Computed values

BaCaPd4Zn4 [Cmmm] by PBEsol → N(E) within ~0.4 eV of EF 0.379 states/eV per atom, G_Hill 19.36 GPa, VRH Young's modulus 53.74 GPa, maximum zone-centre phonon frequency ω_max of the modelled cell 208.1 1/cm, ΔE_mix vs. I4/mmm CaPd2Zn2 and I4/mmm BaPd2Zn2 13.82 meV/atom, νH 0.388
LaPd6Ga4 [P-6m2, no. 187] by r2SCAN → E_f -0.80 eV per atom
Ga3B4As7 [R3m, no. 160] by PET-OMat-S (machine-learned potential) → single-crystal elastic constant C44 52.66 GPa, νH 0.227, Vickers hardness HV from an empirical formula 8.820 GPa, speed of sound (longitudinal, polycrystalline) 5.665 km s⁻¹, aggregate shear-wave velocity VS 3.369 km s⁻¹, Debye temperature from elastic constants 424.5 K
Pt (111) on SeO2 (100) by r2SCAN+rVV10 → minimum distance across the interface d_min 2.10 angstrom, potential step due to the interface dipole 0.59 eV
ZnSnF6 (01-12)/CaMg2As2 (0001) heterojunction by r2SCAN+rVV10 with HSE06 band edges → valence band offset ΔEv (positive if lower in CaMg2As2) -6.15 eV, conduction band offset ΔEc (positive if lower in CaMg2As2) -1.67 eV
Y2Cr2O7 [I41/a, no. 88] by r2SCAN+U → average Bader charge of Y 2.25 e, average Bader charge of Cr 2.12 e, average Bader charge of O -1.25 e
ScAl3 (110) on Cu6Sn5 (100) by r2SCAN+rVV10 → W_sep 2.18 J/m2, minimum distance across the interface d_min 2.57 angstrom, contact potential difference Φ(ScAl3) − Φ(Cu6Sn5) -0.99 eV
TaFeB2 [Pnma, no. 62] by r2SCAN (remark: metallic, and in good metals electrons carry most of the heat) → ratio of bulk to shear moduli (K/G) 1.39, longitudinal sound velocity 6.97 km s⁻¹, shear-wave speed cs 4.22 km s⁻¹, Debye velocity 4.67 km s⁻¹, Debye temperature 652 K, glass limit of κ_lat 1.9 W m⁻¹ K⁻¹
LiNdGe [P-62m], electrons by HSE06 → S (900 K, doping 1e+18 cm⁻³) -33 uV/K, S (900 K, doping 1e+19 cm⁻³) -39 uV/K, S (900 K, doping 1e+20 cm⁻³) -71 uV/K, S (900 K, doping 1e+21 cm⁻³) -31 uV/K
AgTiWO6 [C2/c, no. 15] by r2SCAN → effective mass of holes at an angle of 16° to [101] 0.67 m₀, b-axis hole mass mh,b 3.2 m₀, effective mass of holes at an angle of 18° to [10−1] 5.2 m₀
Mg14TiCu [P-6m2] by r2SCAN → incompressibility 45 GPa
TiCuAl [Amm2, no. 38] by r2SCAN → cell volume per atom 14.5 Å³/atom